crystal	symmetry	functional	remark	result
monoclinic InIrO₄	P2₁/c, monoclinic	r²SCAN	-	total magnetic moment per formula unit 0.00 μB
monoclinic Ba₂SmMoO₆	C2/m, monoclinic	r2SCAN+U	4f moments left out	net moment per formula unit 0.00 μB
RbCr2O6	Fd-3m	DFT-LDA	another spin order may be lower	magnetic moment 0.90 μB/formula unit
cubic CdMn₃O₄	P4̄3m, cubic	r2SCAN+U	-	net moment 0.00 μB/formula unit
monoclinic Ca₄ZnSi₇	C2, monoclinic	r²SCAN	-	total spin moment per formula unit 0.00 μB
MgCu2F6	P-31m	r²SCAN	another spin order may be lower	magnetic moment 2.00 μB per formula unit
Ni3Sc12N12H2	P21/m	r²SCAN	-	magnetic moment per formula unit 0.78 μB
tetragonal Mn₃Pd₁₂In	P4/mmm, tetragonal	r²SCAN	-	total spin moment 14.80 μB/formula unit
orthorhombic BaFe₂O₄	Cmc2₁, orthorhombic	HSE	-	magnetic moment 0.00 μB/formula unit
cubic PuPd₃C	Pm3̄m, cubic	DFT-LDA	another spin order may be lower	magnetic moment 5.06 μB per formula unit
monoclinic Cr₂VTe₄	C2/m, monoclinic	GGA-PBEsol	-	magnetic moment per formula unit 8.93 μB
cubic Ru₂MnSb	Fm3̄m, cubic	r²SCAN	-	total spin moment per formula unit 0.00 μB
Bi2InO4Cl	P4/mmm	r²SCAN	-	magnetic moment per formula unit 0.00 μB
tetragonal Cu₂GaFeTe₄	I4̄, tetragonal	DFT-LDA	other calculations of this phase find no net moment	total spin moment per formula unit 3.24 μB
monoclinic K₃CeBr₆	P2₁/c, monoclinic	r2SCAN+U	-	net magnetic moment 1.0 μB per formula unit
monoclinic La₂Ni₅B₄	C2/m, monoclinic	r²SCAN	-	net moment 0.00 μB/formula unit